At the r²SCAN level, alpha-B$_2$O$_3$ [P3$_1$21] shows a total (electronic + ionic) dielectric constant of 4.9. Experimentally, B2O3 (amorphous) has a static permittivity of 3.2 (trace sodium oxide impurity).
According to GGA-PBEsol, Ba$_2$ScNbO$_6$ [Amm2] (-1.5% biaxial strain in the (010) plane) (remark: doubtful) has a total (electronic + ionic) dielectric constant of 33.5. When unstrained Ba2ScNbO6 (phase not stated) is measured, the static permittivity is 35.7 (ceramic, microwave).
According to r²SCANh, ZnTiMoO$_6$ [R3] has a total (electronic + ionic) dielectric constant of 23.6.
At the HSE level, SrLaZrTaO4N2 [P21] shows a total (electronic + ionic) dielectric constant of 57.6.
At the GGA-PBEsol level, layered perovskite Rb$_2$MgF$_4$ shows a total (electronic + ionic) dielectric constant of 6.4.
According to r²SCAN, Ga$_2$AlN$_3$ [Imm2] has a total (electronic + ionic) dielectric constant of 9.2.
At the GGA-PBEsol level, CsRbOsO$_2$F$_4$ [Cm] (+3% biaxial strain in the (001) plane, other dimensions held) (remark: doubtful) shows a total (electronic + ionic) dielectric constant of 13.4.
At the r²SCAN+U and HSE06 level, BaSr$_3$Mn$_4$O$_{12}$ [P$\bar{6}$m2] shows a total (electronic + ionic) dielectric constant of 28.8.
At the r²SCAN+U and HSE06 level, 6H-A Ba$_3$NiSb$_2$O$_9$ shows a total (electronic + ionic) dielectric constant of 17.1. In experiments on Ba3NiSb2O9 (P63/mmc), the static permittivity is 14 (ceramic, at 7.8 GHz).
At the GGA-PBEsol level, CsRbNa$_2$Ti$_2$O$_6$ [Amm2] (+1.2% uniaxial strain along [100]) shows a total (electronic + ionic) dielectric constant of 11.6.
At the GGA-PBEsol level, Cs$_3$Bi$_3$S$_3$TeSe$_2$ [Cm] (remark: doubtful) shows a total (electronic + ionic) dielectric constant of 33.9.
According to r²SCAN+U and HSE06, FeInF$_6$ [P$\bar{3}$1c] has a total (electronic + ionic) dielectric constant of 7.4.
According to GGA-PBEsol, Cd$_2$Ti$_2$SnO$_8$ [C2/m] has a total (electronic + ionic) dielectric constant of 23.3.
According to GGA-PBEsol, LiNbO3-type ZnGeO$_3$ [R3c] (-1% uniaxial strain along [11-20]) has a total (electronic + ionic) dielectric constant of 18.5.
According to r²SCAN, HfAs$_2$O$_7$ [C2/c] has a total (electronic + ionic) dielectric constant of 9.9.
According to r²SCAN, Na$_5$Dy$_4$Si$_4$O$_{16}$F [I$\bar{4}$] has a total (electronic + ionic) dielectric constant of 11.3.
At the r²SCANh level, Ga$_2$SiSe [I$\bar{4}$2d] shows a total (electronic + ionic) dielectric constant of 13.5.
According to r²SCAN and r²SCAN+rVV10, LiUO$_2$(AsO$_4$)·4H$_2$O [P4/n] has a total (electronic + ionic) dielectric constant of 6.3.
According to r²SCAN, BaSrSn$_2$N$_4$ [I$\bar{4}$] (+0.5% uniaxial strain along [110]) has a total (electronic + ionic) dielectric constant of 16.1.
According to GGA-PBEsol, RbIn$_2$TlSe$_4$ [P$\bar{6}$m2] (-2% biaxial strain in the (10-10) plane) (remark: doubtful) has a total (electronic + ionic) dielectric constant of 20.1.
At the r²SCAN level, Ba2MgO2I2 [I4/mmm] shows a total (electronic + ionic) dielectric constant of 8.9.
According to r²SCAN, Na$_2$SO$_3$ [P$\bar{3}$] has a total (electronic + ionic) dielectric constant of 6.3.
According to r²SCAN, HfSi$_2$O$_6$ [C2/c] has a total (electronic + ionic) dielectric constant of 7.1.
According to r²SCAN, Li3PTeSe3 [Cm] (+1.5% biaxial strain in the (100) plane) has a total (electronic + ionic) dielectric constant of 8.7.